{"compound": "Ag2Hg2Te3O12", "space_group": "P21/c", "method": "r2SCAN", "avg. Bader vol. (Ag) [Å³]": 19.2, "avg. Bader vol. (Hg) [Å³]": 20.7, "avg. Bader vol. (Te) [Å³]": 8.7, "avg. Bader vol. (O) [Å³]": 13.2}